Computed values

Crystal & Space group & Method & F 2p orbital occupancy per atom & Centre of gravity of the occupied F 2p states with respect to the top of the valence band [eV] \\
\hline
triclinic Ag$_{5}$Tl$_{2}$F$_{12}$ & P$\bar{1}$, No. 2 & r2SCAN meta-GGA & 5.6 & -3.86 \\